r2SCAN predicts that tetragonal Pd₄Se (P4̄2₁c) has a bulk modulus of 149 GPa.
r2SCAN predicts that trigonal ZrMn₂C₂ (P3̄m1) has a number of electrons in occupied 4d states per Zr atom of 3.0, an occupied Zr 4d band center relative to the Fermi level of -3.43 eV, a number of electrons in occupied 3d states per Mn atom of 5.7, an occupied Mn 3d band center relative to the Fermi level of -2.71 eV, a number of electrons in occupied 2p states per C atom of 3.4 and an occupied C 2p band center relative to the Fermi level of -4.54 eV.